Q: What does r²SCAN+rVV10 give for BiCuTe2 (space group Pnma, orthorhombic)?
A: The lowest optical phonon frequency is 18 1/cm and the top of the phonon spectrum at Γ with the LO–TO correction applied is 178 1/cm.